DFT-PBE predicts that CuIn (P-3m1, trigonal) has a volume of the conventional unit cell of 77.10 Å³ and a number of atoms in the cell of 4.
DFT-PBEsol gives CdCN2 (C2/m, monoclinic) a volume of the conventional unit cell of 104.9 Å³, a number of formula units Z of 2 and a volume per atom of 13.11 Å³.
r2SCAN+U predicts that MgV3(P2O7)2 (P2_1/c, monoclinic) has a conventional cell volume of 481.4 Å³ and a number of formula units Z of 2.
SevenNet-l3i5 (machine-learned potential) predicts that Pd2Si (P4/nmm, tetragonal) has a volume of the conventional unit cell (Z = 2) of 89.28 Å³ and a volume per atom of 14.88 Å³.